With r2SCAN, we obtain for FeZn2 (Cmcm) a mean Bader charge (Fe) of 0.09 e and a mean Bader charge (Zn) of -0.05 e.
Calculations on Mg₂Hg₂OF₆ (#227) with r2SCAN yield an elastic constant (C11) of 164 GPa, an elastic constant (C12) of 82.5 GPa and an elastic constant (C44) of 38.0 GPa.